crystal  space group  functional  result
YScN2  P4/mmm  PBEsol  volume of the conventional unit cell (4 atoms) 51.38 Å³
NbTa3C4  Fmm2  PBEsol  volume of the conventional unit cell 362.2 Å³; number of formula units Z 4
Pd2YGe2  I4/mmm  r2SCAN  volume of the conventional unit cell 182.6 Å³; number of atoms in the cell 10; volume per atom 18.26 Å³
GaPt4Mg3  P4/mmm  r2SCAN  volume of the conventional unit cell 122.5 Å³; number of formula units Z 1; volume per atom 15.31 Å³
ScRh2NiB  P4/mmm  WC  volume of the conventional unit cell (Z = 1) 64.48 Å³
Fe2Sb  P4/nmm  SevenNet-l3i5 (machine-learned potential)  volume of the conventional unit cell (6 atoms) 93.23 Å³
MgMoN2  R3m  r2SCAN  volume of the conventional unit cell (hexagonal axes) 116.9 Å³; number of formula units Z 3
B2Al5P2As5  R3m  PBE+D3  volume of the conventional unit cell (hexagonal axes, Z = 3) 832.1 Å³
Ba2NaO6Cl  Fm-3m  rSCAN  volume of the conventional unit cell 517.0 Å³; number of atoms in the cell 40; volume per atom 12.93 Å³
Ra2CuP2O8  C2/m  r2SCAN  volume of the conventional unit cell (Z = 2) 441.7 Å³; volume per atom 16.99 Å³
Cu2GaAlSe4  P2221  r2SCAN  volume of the conventional unit cell 347.4 Å³; number of formula units Z 2; volume per atom 21.71 Å³
Cu3Ag3P2S8  P1  r2SCAN  volume of the conventional unit cell 307.0 Å³; number of atoms in the cell 16
MgCsRbBrCl3  I4mm  vdW-DF2  volume of the conventional unit cell 460.2 Å³; number of atoms in the cell 14
BaCd2Bi2  I4/mmm  r2SCAN+rVV10  volume of the conventional unit cell 320.6 Å³; number of formula units Z 2; volume per atom 32.06 Å³
galena (PbS)  Fm-3m  PBE  volume of the conventional unit cell (Z = 4) 216.4 Å³
Ti2CO2  P-3m1  r2SCAN+rVV10  volume of the conventional unit cell (5 atoms) 53.90 Å³; volume per atom 10.78 Å³